Calculated properties

r2SCANh predicts that Ag2HgGeTe4 (I-4, No. 82) has a net magnetic moment of 0.00 μB/formula unit.
r²SCAN predicts that LiMn2(PO4)2 (P1, No. 1) (remark: the magnetic order is undecided) has a total magnetic moment of 9.00 μB/formula unit.
PBE+U gives MgV2O4 (P21/c, No. 14) a total spin moment of 0.00 μB/formula unit.
PBEsol+SOC predicts that VCdI4 (C2/m) (remark: other calculations of this phase find no net moment) has a M_tot per f.u. of 3.00 μB.
GGA-PBE gives ZnAlPS (R3m, No. 160) a total spin moment of 0.00 μB per formula unit.
r2SCAN+rVV10 predicts that Bi2BrCl7 (Imm2, No. 44) has a total magnetic moment of 0.00 μB/formula unit.
HSEsol gives Rb2GeTe4 (P21/c, No. 14) a net magnetic moment of 0.00 μB/formula unit.
r²SCAN gives CaFeC (P42/nnm, No. 134) a total spin moment of 0.00 μB/formula unit.